Calculated properties

DFT (r2SCAN) run on Sr₂AuO₂Br (R3̄m), on the lattice of Ba2AuO2Br (remark: without LO-TO splitting) finished: maximum zone-center phonon frequency (no LO-TO splitting) = 565 cm-1
DFT (r2SCAN) run on iridium oxide (Pa3̄), F atom occupying an O lattice site (FO), 12.5% F finished: near-Fermi-level density of states (DOS, window half-width ≈ 0.4 eV) = 0.573 states/eV per atom
QSGW with the vertex run on RbGaTe2 (I4/mcm) finished: fundamental gap from vertex-corrected quasiparticle self-consistent GW = 2.20 eV, smallest direct gap in vertex-corrected quasiparticle self-consistent GW = 2.54 eV
DFT (r2SCAN) run on Sc3MnFe8 (R3m) finished: saturation magnetisation μ_0M_s = 1.33 T, electron spin polarisation at εF = -65 %